## C₂H₇N₄NaO₂(110) surface in Pnma, orthorhombic, top layer H (out of H₄N₄), then H (out of NaCHO₂), C (out of CHN₂), a half layer of H, HN₂ (out of CHN₂), NaCO₂ (out of NaCHO₂), H, H₃N₄ (out of H₄N₄) and H, from the bulk band edges
HSE06 results
surface ionization energy: 7.2 eV

## K2Li2ZrO4 in C2/m
r²SCAN shifted to the HSE06 gap results
refractive index at long wavelengths: 1.79
electronic permittivity: 3.19
refractive index at 589 nm: 1.81
birefringence at long wavelengths: 0.070
birefringence at 589 nm: 0.076
Abbe number: 41

## As1 Ba2 Bi3 Pd4 in P4̄m2, tetragonal
r²SCAN+rVV10 results
nearest neighbours (Pd–As): 2.69 Å
nearest neighbours (Pd–Bi): 2.69 Å
nearest neighbours (Ba–Bi): 3.57 Å

## B2 Rh1 Ru1 Y1 in I4̄m2, tetragonal
r2SCAN results
interband ε2 (3 eV): 12
interband ε2 (5 eV): 8.4

## Ba1 O6 Sb1 V1 in P312, trigonal
PBEsol+DMFT results
largest lasting moment of a d shell in the paramagnet: 0.000 μB
largest instantaneous moment of a d shell: 1.433 μB

## Ag1 In2 Zr2 in C2/m, monoclinic
r2SCAN results
volume: 21 Å³ per atom

## I4/mmm ZrH2(112) on F-43m SiGe(110)
r²SCAN+rVV10 with HSE06 band edges results
remark: this method failed a lab check: a barrier's change between two metals on one substrate
electron barrier: 1.02 eV
hole barrier: -0.0160 eV

## Ba1 Cu2 Si1 in Cmcm, orthorhombic
r2SCAN results
wavelength (dip in reflectance): 420 nm
reflectance (dip in reflectance): 37 %

## Na4ZnPd3O8 in C2/m
r²SCAN shifted to the HSE06 gap results
refractive index at long wavelengths: 2.43
electronic permittivity: 5.91
refractive index at 589 nm: 2.85
birefringence at long wavelengths: 0.476
birefringence at 589 nm: 1.026
onset of direct absorption at 1 per μm: 2.13 eV

## Ag1 Al1 S4 Si1 in I4̄, tetragonal
PBEsol results
long-wavelength refractive index (mean over directions): 2.462
birefringence (extraordinary less ordinary index): -0.064

## P1 Ru1 Ti1(101̄0) surface in P6̄2m, hexagonal, 5.4 Å thick film
r2SCAN results
work function: 4.0 eV

## Ag1 Pd1 Sr1 Zn1 in R3m, rhombohedral
r2SCAN results
electrons per atom (filled shells, Pd 4d): 9.7
band centre from the Fermi level (filled shells, Pd 4d): -2.80 eV
electrons per atom (filled shells, Ag 4d): 9.9
band centre from the Fermi level (filled shells, Ag 4d): -5.18 eV
electrons per atom (filled shells, Zn 3d): 10
band centre from the Fermi level (filled shells, Zn 3d): -7.37 eV